First-principles data

B1 N1 Zr3 (Cmcm, No. 63) by DFT (r2SCAN) -> Bader volume averaged over Zr sites 15.0 Å³, Bader volume averaged over B sites 17.8 Å³, Bader volume averaged over N sites 12.4 Å³
P-3m1 MgCl2(0001) on F-43m GaAs(110) by r²SCAN+rVV10 -> work per unit area to separate the interface into two free surfaces 0.155 J m⁻², d_min (film–substrate) 3.49 Å, interface dipole -0.0523 eV
As2 P1 (C2/m, No. 12), p-type carriers by HSE06 + spin-orbit coupling -> Seebeck coefficient α for a doping density of 1e+18/cm³ at 900 K 668 μV K⁻¹, Seebeck coefficient α for a doping density of 1e+19/cm³ at 900 K 470 μV K⁻¹, Seebeck coefficient α for a doping density of 1e+20/cm³ at 900 K 277 μV K⁻¹, Seebeck coefficient α for a doping density of 1e+21/cm³ at 900 K 114 μV K⁻¹
Sr3 Zn4 (Immm, No. 71) by DFT (r2SCAN) -> bulk modulus K 29 GPa
SrPS4 (P-1) by hybrid DFT (HSE06) -> calculated bandgap 3.1 eV
a-Si₀.₉₅Al₀.₀₅O₀.₉₀₇N₀.₇₁₂ by r²SCAN+rVV10 (remark: a learned potential made the glass) -> c_v (harmonic, 100 K) 0.207 J g⁻¹ K⁻¹, c_v (harmonic, 150 K) 0.359 J g⁻¹ K⁻¹, c_v (harmonic, 200 K) 0.495 J g⁻¹ K⁻¹, c_v (harmonic, 250 K) 0.613 J g⁻¹ K⁻¹, c_v (harmonic, 300 K) 0.712 J g⁻¹ K⁻¹, c_v (harmonic, 400 K) 0.863 J g⁻¹ K⁻¹
Li2TlBiBr6 (R-3) by r²SCAN+rVV10 -> bulk modulus K 16 GPa
Co4 In6 Sr1 (Fmm2, No. 42) by DFT (r2SCAN) -> Fermi-level DOS projected onto Sr 4d orbitals (per eV per Sr atom) 0.18, Fermi-level DOS projected onto Co 3d orbitals (per eV per Co atom) 0.11, Fermi-level DOS projected onto In 5s orbitals (per eV per In atom) 0.017, Fermi-level DOS projected onto In 5p orbitals (per eV per In atom) 0.13
La1 S3 Zr1 (Pnma, No. 62) by DFT (r2SCAN) -> calculated bandgap 0.0 eV
amorphous Hf₀.₈Al₀.₂O₁.₃₈N₀.₃₅ on 4H-SiC by DFT (r2SCAN) (remark: a learned potential made the glass) -> density ρ of the insulating film 8.332 g/cc, ε_∞ of the gate dielectric 4.436
FeSbTe (P2/m) by DFT (r2SCAN) -> E_form 0.0 eV/atom
Nb12 O33 W1 (C2, No. 5), electrons in the conduction band by r²SCAN + spin-orbit coupling -> Seebeck coefficient α for a doping density of 1e+18/cm³ at 900 K -663 μV K⁻¹, Seebeck coefficient α for a doping density of 1e+19/cm³ at 900 K -465 μV K⁻¹, Seebeck coefficient α for a doping density of 1e+20/cm³ at 900 K -271 μV K⁻¹, Seebeck coefficient α for a doping density of 1e+21/cm³ at 900 K -117 μV K⁻¹
Te4 Ti1 Zr1 (P2/m, No. 10) by HSE06+D3(BJ) -> min. optical phonon freq. at Γ (imag. as negative) 62.14 cm-1
KNdS2 (R-3m), S vacancy, in the growth that favours it most by r²SCAN+rVV10 with HSE06 band edges (remark: further charges may be stable) -> E_form (E_F at midgap) -0.38 eV
Ge1 La1 P1 Ru2 (I4mm, No. 107), (103) slab, outermost layer Ru, subsurface P and, on the other side, outermost layer Ru, subsurface Ge by DFT (r2SCAN) -> surface energy γ̄ (mean of top and bottom surfaces) 1.44 J m⁻², mean surface stress (f_xx + f_yy)/2 (tension positive) 0.9 N/m
LiAc(CO3)2 (C2/c) by r²SCAN + spin-orbit coupling -> electronic band gap at the r2SCAN+SOC level 5.92 eV